Computed values

NaMgSb (P4/nmm)
functional: LDA
enthalpy of formation: -0.53 eV atom⁻¹

NaZr3Te6 (P-3m1)
functional: r2SCAN+rVV10
enthalpy of formation: -1.08 eV atom⁻¹

Rb2MgAlGe2 (P-4m2)
functional: r2SCAN
enthalpy of formation: -0.21 eV atom⁻¹

AgGaCr2O8 (P-3)
functional: r2SCAN
enthalpy of formation: -1.61 eV atom⁻¹

LaMg (Imma)
functional: r2SCAN
enthalpy of formation: -0.10 eV atom⁻¹
observed: LaMg (β-brass type, Pm-3m): formation enthalpy = -24.3 kJ/mol (292 K)

SrScSb (I4/mmm)
functional: optB86b-vdW
remark: doubtful: it includes the strain energy of another functional's geometry
enthalpy of formation: -0.84 eV atom⁻¹

normal spinel ZnFe2O4
functional: r2SCAN
enthalpy of formation: -1.64 eV atom⁻¹
observed: formation enthalpy = -1171.9 kJ/mol (franklinite, 298 K)

MnOs2O8 (P-1)
functional: r2SCAN+rVV10
enthalpy of formation: -1.21 eV atom⁻¹

AlFeO3 (R3c)
functional: GAM
remark: not the ground state
enthalpy of formation: -1.66 eV atom⁻¹

BaPt2Cu (R-3m)
functional: r2SCAN
enthalpy of formation: -0.56 eV atom⁻¹

SrAuZn2Ga (Imm2)
functional: r2SCAN+SOC
enthalpy of formation: -0.47 eV atom⁻¹

HgTaSe2 (P-6m2)
functional: r2SCAN+rVV10
enthalpy of formation: -0.65 eV atom⁻¹

Fe7Al4Ge6 (Im-3m)
functional: r2SCAN
enthalpy of formation: 0.00 eV atom⁻¹

MgS (P3m1)
functional: PBEsol
enthalpy of formation: -1.41 eV atom⁻¹
observed: MgS (rock salt, Fm-3m): formation enthalpy = -346 kJ/mol, or -1.79 eV/atom

Ta8NiPt3 (P422)
functional: r2SCAN
enthalpy of formation: -0.42 eV atom⁻¹

Ga15P5Se11 (Cm)
functional: r2SCAN+rVV10
enthalpy of formation: -0.60 eV atom⁻¹